Calculations on Ca2Pd4AuGa3 in P-4m2 with r²SCAN yield an unscreened plasma frequency of 4.63 eV, a √⟨v_F²⟩ of 6.66 ×10⁵ m/s, a ρλ of 15.9 ×10⁻¹⁶ Ω m², a smallest principal plasma frequency of 4.56 eV, a largest intraband plasma frequency of 4.78 eV and a product of bulk resistivity and mean free path (ρ_0λ) along the optimal axis of 15.5 ×10⁻¹⁶ Ω m².
With r²SCAN, we obtain for ScMg2Zn9 in R-3m an unscreened plasma frequency of 4.52 eV, a √⟨v_F²⟩ of 5.87 ×10⁵ m/s, a ρλ of 15.4 ×10⁻¹⁶ Ω m², a smallest principal plasma frequency of 4.44 eV, a largest intraband plasma frequency of 4.56 eV and a product of bulk resistivity and mean free path (ρ_0λ) along the optimal axis of 14.6 ×10⁻¹⁶ Ω m².
Calculations on monoclinic ScTa5C6 in C2/m, no. 12 with r²SCAN yield an unscreened plasma frequency of 5.67 eV, a √⟨v_F²⟩ of 7.45 ×10⁵ m/s, a ρλ of 12.0 ×10⁻¹⁶ Ω m², a smallest principal plasma frequency of 5.19 eV, a largest intraband plasma frequency of 6.27 eV and a product of bulk resistivity and mean free path (ρ_0λ) along the optimal axis of 10.0 ×10⁻¹⁶ Ω m².
Calculations on hexagonal Ba2Zn6Sn3 in P-62m, no. 189 with r²SCAN yield an unscreened plasma frequency of 2.62 eV, a √⟨v_F²⟩ of 5.22 ×10⁵ m/s, a ρλ of 38.7 ×10⁻¹⁶ Ω m², a smallest principal plasma frequency of 1.87 eV, a largest intraband plasma frequency of 3.69 eV and a product of bulk resistivity and mean free path (ρ_0λ) along the optimal axis of 19.2 ×10⁻¹⁶ Ω m².
With r²SCAN, we obtain for rhombohedral Pd3CuGa4 in R3, no. 146 an unscreened plasma frequency of 4.97 eV, a √⟨v_F²⟩ of 9.23 ×10⁵ m/s, a ρλ of 19.0 ×10⁻¹⁶ Ω m², a smallest principal plasma frequency of 4.56 eV, a largest intraband plasma frequency of 5.16 eV and a product of bulk resistivity and mean free path (ρ_0λ) along the optimal axis of 17.5 ×10⁻¹⁶ Ω m².
With r²SCAN, we obtain for tetragonal CrBe12 in I4/mmm, no. 139 an unscreened plasma frequency of 4.39 eV, a √⟨v_F²⟩ of 5.69 ×10⁵ m/s, a ρλ of 16.1 ×10⁻¹⁶ Ω m², a smallest principal plasma frequency of 3.85 eV, a largest intraband plasma frequency of 5.31 eV and a product of bulk resistivity and mean free path (ρ_0λ) along the optimal axis of 11.5 ×10⁻¹⁶ Ω m².
Calculations on tetragonal Ba2Au4In3Bi in P-4m2, no. 115 with r²SCAN yield an unscreened plasma frequency of 3.38 eV, a √⟨v_F²⟩ of 4.32 ×10⁵ m/s, a ρλ of 22.9 ×10⁻¹⁶ Ω m², a smallest principal plasma frequency of 2.25 eV, a largest intraband plasma frequency of 3.82 eV and a product of bulk resistivity and mean free path (ρ_0λ) along the optimal axis of 17.9 ×10⁻¹⁶ Ω m².
Calculations on V2AlC in R-3m with r²SCAN yield an unscreened plasma frequency of 2.80 eV, a √⟨v_F²⟩ of 2.02 ×10⁵ m/s, a ρλ of 14.2 ×10⁻¹⁶ Ω m², a smallest principal plasma frequency of 2.12 eV, a largest intraband plasma frequency of 3.09 eV and a product of bulk resistivity and mean free path (ρ_0λ) along the optimal axis of 11.6 ×10⁻¹⁶ Ω m².
With r²SCAN, we obtain for cubic Sr2MgNbO6 in Fm-3m, no. 225 an unscreened plasma frequency of 2.02 eV, a √⟨v_F²⟩ of 2.58 ×10⁵ m/s, a ρλ of 31.8 ×10⁻¹⁶ Ω m² and a charge-current spin polarization P_j of -100 %.
With r²SCAN, we obtain for rhombohedral La2Mg16Ag in R3m, no. 160 an unscreened plasma frequency of 2.92 eV, a √⟨v_F²⟩ of 3.91 ×10⁵ m/s, a ρλ of 24.7 ×10⁻¹⁶ Ω m², a smallest principal plasma frequency of 2.70 eV, a largest intraband plasma frequency of 3.33 eV and a product of bulk resistivity and mean free path (ρ_0λ) along the optimal axis of 19.5 ×10⁻¹⁶ Ω m².
With r²SCAN, we obtain for hexagonal Zr3IrCu2Al3 in P-62m, no. 189 an unscreened plasma frequency of 2.93 eV, a √⟨v_F²⟩ of 2.74 ×10⁵ m/s, a ρλ of 17.4 ×10⁻¹⁶ Ω m², a smallest principal plasma frequency of 2.50 eV, a largest intraband plasma frequency of 3.64 eV and a product of bulk resistivity and mean free path (ρ_0λ) along the optimal axis of 12.6 ×10⁻¹⁶ Ω m².
With r²SCAN, we obtain for monoclinic Ta6W in C2/m, no. 12 an unscreened plasma frequency of 6.72 eV, a √⟨v_F²⟩ of 5.41 ×10⁵ m/s, a ρλ of 6.16 ×10⁻¹⁶ Ω m², a smallest principal plasma frequency of 5.67 eV, a largest intraband plasma frequency of 7.85 eV and a product of bulk resistivity and mean free path (ρ_0λ) along the optimal axis of 4.41 ×10⁻¹⁶ Ω m².
Calculations on monoclinic AgZn2 in C2/m, no. 12 with r²SCAN yield an unscreened plasma frequency of 8.52 eV, a √⟨v_F²⟩ of 13.3 ×10⁵ m/s, a ρλ of 9.35 ×10⁻¹⁶ Ω m², a smallest principal plasma frequency of 7.96 eV, a largest intraband plasma frequency of 8.83 eV and a product of bulk resistivity and mean free path (ρ_0λ) along the optimal axis of 8.58 ×10⁻¹⁶ Ω m².
Calculations on tetragonal La2CuAg3Sn4 in P-4m2, no. 115 with r²SCAN yield an unscreened plasma frequency of 4.23 eV, a √⟨v_F²⟩ of 6.47 ×10⁵ m/s, a ρλ of 19.1 ×10⁻¹⁶ Ω m², a smallest principal plasma frequency of 3.17 eV, a largest intraband plasma frequency of 4.68 eV and a product of bulk resistivity and mean free path (ρ_0λ) along the optimal axis of 15.9 ×10⁻¹⁶ Ω m².
Calculations on hexagonal Sc3IrGa3Si2 in P-62m, no. 189 with r²SCAN yield an unscreened plasma frequency of 2.94 eV, a √⟨v_F²⟩ of 4.85 ×10⁵ m/s, a ρλ of 28.9 ×10⁻¹⁶ Ω m², a smallest principal plasma frequency of 2.87 eV, a largest intraband plasma frequency of 3.06 eV and a product of bulk resistivity and mean free path (ρ_0λ) along the optimal axis of 21.9 ×10⁻¹⁶ Ω m².
Calculations on orthorhombic Ca2Co5C4 in Fmmm, no. 69 with r²SCAN yield an unscreened plasma frequency of 3.14 eV, a √⟨v_F²⟩ of 3.19 ×10⁵ m/s, a ρλ of 17.0 ×10⁻¹⁶ Ω m², a smallest principal plasma frequency of 2.34 eV, a largest intraband plasma frequency of 3.80 eV and a product of bulk resistivity and mean free path (ρ_0λ) along the optimal axis of 11.4 ×10⁻¹⁶ Ω m².
With r²SCAN, we obtain for orthorhombic Pd8AgGe2 in Immm, no. 71 an unscreened plasma frequency of 4.33 eV, a √⟨v_F²⟩ of 5.32 ×10⁵ m/s, a ρλ of 15.5 ×10⁻¹⁶ Ω m², a smallest principal plasma frequency of 4.07 eV, a largest intraband plasma frequency of 4.61 eV and a product of bulk resistivity and mean free path (ρ_0λ) along the optimal axis of 14.9 ×10⁻¹⁶ Ω m².
Calculations on hexagonal Hf3Rh2Sn3 in P-62m, no. 189 with r²SCAN yield an unscreened plasma frequency of 3.48 eV, a √⟨v_F²⟩ of 4.37 ×10⁵ m/s, a ρλ of 19.4 ×10⁻¹⁶ Ω m², a smallest principal plasma frequency of 3.01 eV, a largest intraband plasma frequency of 4.28 eV and a product of bulk resistivity and mean free path (ρ_0λ) along the optimal axis of 14.1 ×10⁻¹⁶ Ω m².
With r²SCAN, we obtain for D022 Pd3Tl an unscreened plasma frequency of 5.75 eV, a √⟨v_F²⟩ of 7.86 ×10⁵ m/s, a ρλ of 11.9 ×10⁻¹⁶ Ω m², a smallest principal plasma frequency of 5.46 eV, a largest intraband plasma frequency of 6.29 eV and a product of bulk resistivity and mean free path (ρ_0λ) along the optimal axis of 9.95 ×10⁻¹⁶ Ω m².
Calculations on tetragonal Ni2RhPtGe2 in P4mm, no. 99 with r²SCAN yield an unscreened plasma frequency of 3.69 eV, a √⟨v_F²⟩ of 4.20 ×10⁵ m/s, a ρλ of 16.1 ×10⁻¹⁶ Ω m², a smallest principal plasma frequency of 3.56 eV, a largest intraband plasma frequency of 3.76 eV and a product of bulk resistivity and mean free path (ρ_0λ) along the optimal axis of 15.9 ×10⁻¹⁶ Ω m².
With r²SCAN, we obtain for tetragonal Y3CuGa12 in P4/mmm, no. 123 an unscreened plasma frequency of 5.28 eV, a √⟨v_F²⟩ of 8.05 ×10⁵ m/s, a ρλ of 15.3 ×10⁻¹⁶ Ω m², a smallest principal plasma frequency of 3.78 eV, a largest intraband plasma frequency of 5.88 eV and a product of bulk resistivity and mean free path (ρ_0λ) along the optimal axis of 12.8 ×10⁻¹⁶ Ω m².
With r²SCAN, we obtain for tetragonal Ag4SnF10 in I4/m, no. 87 an unscreened plasma frequency of 0.49 eV, a √⟨v_F²⟩ of 0.54 ×10⁵ m/s, a ρλ of 128 ×10⁻¹⁶ Ω m², a smallest principal plasma frequency of 0.19 eV, a largest intraband plasma frequency of 0.81 eV and a product of bulk resistivity and mean free path (ρ_0λ) along the optimal axis of 51.4 ×10⁻¹⁶ Ω m².
Calculations on tetragonal ZrNiAg in P4/nmm, no. 129 with r²SCAN yield an unscreened plasma frequency of 4.01 eV, a √⟨v_F²⟩ of 5.42 ×10⁵ m/s, a ρλ of 16.8 ×10⁻¹⁶ Ω m², a smallest principal plasma frequency of 3.40 eV, a largest intraband plasma frequency of 4.29 eV and a product of bulk resistivity and mean free path (ρ_0λ) along the optimal axis of 14.6 ×10⁻¹⁶ Ω m².
Calculations on orthorhombic Mg2RhIrSn4 in Amm2, no. 38 with r²SCAN yield an unscreened plasma frequency of 4.13 eV, a √⟨v_F²⟩ of 6.62 ×10⁵ m/s, a ρλ of 20.6 ×10⁻¹⁶ Ω m², a smallest principal plasma frequency of 3.52 eV, a largest intraband plasma frequency of 4.50 eV and a product of bulk resistivity and mean free path (ρ_0λ) along the optimal axis of 16.6 ×10⁻¹⁶ Ω m².
Calculations on tetragonal Ca5MgZn in P4/mmm, no. 123 with r²SCAN yield an unscreened plasma frequency of 2.79 eV, a √⟨v_F²⟩ of 4.04 ×10⁵ m/s, a ρλ of 28.2 ×10⁻¹⁶ Ω m², a smallest principal plasma frequency of 2.14 eV, a largest intraband plasma frequency of 3.06 eV and a product of bulk resistivity and mean free path (ρ_0λ) along the optimal axis of 24.8 ×10⁻¹⁶ Ω m².
Calculations on Ru5Ga4Ge in P4/mmm with r²SCAN yield an unscreened plasma frequency of 6.50 eV, a √⟨v_F²⟩ of 5.29 ×10⁵ m/s, a ρλ of 7.59 ×10⁻¹⁶ Ω m², a smallest principal plasma frequency of 6.08 eV, a largest intraband plasma frequency of 6.70 eV and a product of bulk resistivity and mean free path (ρ_0λ) along the optimal axis of 6.91 ×10⁻¹⁶ Ω m².
With r2SCAN+U, we obtain for SrCoIrO6 in P312 an unscreened plasma frequency of 0.38 eV, a √⟨v_F²⟩ of 0.66 ×10⁵ m/s, a ρλ of 246 ×10⁻¹⁶ Ω m², a smallest principal plasma frequency of 0.21 eV, a largest intraband plasma frequency of 0.44 eV and a product of bulk resistivity and mean free path (ρ_0λ) along the optimal axis of 188 ×10⁻¹⁶ Ω m².
Calculations on tetragonal CaLa2MgCo in P4/mmm, no. 123 with r²SCAN yield an unscreened plasma frequency of 3.18 eV, a √⟨v_F²⟩ of 3.92 ×10⁵ m/s, a ρλ of 21.2 ×10⁻¹⁶ Ω m², a smallest principal plasma frequency of 2.86 eV, a largest intraband plasma frequency of 3.33 eV and a product of bulk resistivity and mean free path (ρ_0λ) along the optimal axis of 19.7 ×10⁻¹⁶ Ω m².
With r²SCAN, we obtain for LaAgIn3 in C2/m an unscreened plasma frequency of 3.66 eV, a √⟨v_F²⟩ of 5.72 ×10⁵ m/s, a ρλ of 22.8 ×10⁻¹⁶ Ω m², a smallest principal plasma frequency of 3.02 eV, a largest intraband plasma frequency of 4.06 eV and a product of bulk resistivity and mean free path (ρ_0λ) along the optimal axis of 20.0 ×10⁻¹⁶ Ω m².
Calculations on tetragonal MnPd2Zn in I4/mmm, no. 139 with r²SCAN yield an unscreened plasma frequency of 3.55 eV, a √⟨v_F²⟩ of 6.70 ×10⁵ m/s, a ρλ of 27.4 ×10⁻¹⁶ Ω m², a smallest principal plasma frequency of 3.45 eV, a largest intraband plasma frequency of 3.73 eV and a product of bulk resistivity and mean free path (ρ_0λ) along the optimal axis of 25.4 ×10⁻¹⁶ Ω m².
With r²SCAN, we obtain for tetragonal ordered YMg0.8Zn0.2 in P4/mmm, no. 123 an unscreened plasma frequency of 3.03 eV, a √⟨v_F²⟩ of 3.27 ×10⁵ m/s, a ρλ of 20.1 ×10⁻¹⁶ Ω m², a smallest principal plasma frequency of 2.94 eV, a largest intraband plasma frequency of 3.07 eV and a product of bulk resistivity and mean free path (ρ_0λ) along the optimal axis of 19.3 ×10⁻¹⁶ Ω m².
Calculations on FePt8Ga2 in C2/m with r²SCAN yield an unscreened plasma frequency of 3.33 eV, a √⟨v_F²⟩ of 2.95 ×10⁵ m/s, a ρλ of 15.7 ×10⁻¹⁶ Ω m², a smallest principal plasma frequency of 2.98 eV, a largest intraband plasma frequency of 3.66 eV and a product of bulk resistivity and mean free path (ρ_0λ) along the optimal axis of 13.7 ×10⁻¹⁶ Ω m².